r2SCAN+U shifted to the HSE06 gap gives monoclinic LiNiOF2 in P21/c an onset of direct absorption at 1 per μm of 4.86 eV, a computed onset above band gap of 0.09 eV, an onset of direct absorption at 10 per μm of 5.20 eV, a direct absorption at 589 nm of 0.00 per μm and an efficiency of an ideal solar cell 0.5 μm thick by direct absorption of 0.0 %. r2SCAN gives Y3Pd8Cu in R3m a wavelength (dip in reflectance) of 700 nm and a reflectance (dip in reflectance) of 51 %. r2SCAN+rVV10 predicts that monoclinic CsNaZnTe2 in C2/c has an energy above hull of 24 meV/atom, a cohesive energy of 2.68 eV/atom, a density of 4.41 g/cm³ and a formation energy with spin-orbit coupling of -0.958 eV/atom. HSE06 gives Mg2Ti3O8 in P4332 a formation energy of -3.1 eV/atom. r2SCAN+rVV10 gives CuPt-ordered InGaSb2 a states at Fermi level with spin-orbit coupling of 0.00 per eV per atom. r2SCAN + spin-orbit coupling gives monoclinic Cu2P7 in C2/m (remark: The undoped crystal's own electrons and holes change the coefficient by 10 μV/K or more up to 10¹⁸ per cm³ at 900 K, and the second set's often at heavier doping and lower temperature too. Those values hang on the gap, and on giving electrons and holes the same relaxation time. r2SCAN usually makes a gap too narrow) a undoped carriers of each sign (600 K) of 2.8e+16 per cm³ and a undoped carriers of each sign (900 K) of 8.2e+17 per cm³. r2SCAN + spin-orbit coupling predicts that negative charge carriers (e⁻) in tetragonal ZnBeS2 in I-42d has a highest power factor over relaxation time (with a coefficient of at least 100 microvolt per K, 300 K) of 2.9 ×10¹⁰ W/(m K² s) and a highest power factor over relaxation time (with a coefficient of at least 100 microvolt per K, 600 K) of 22 ×10¹⁰ W/(m K² s). r2SCAN predicts that monoclinic La8FeIn2 in C2/m has a magnetic moment of 0.0 μB/atom.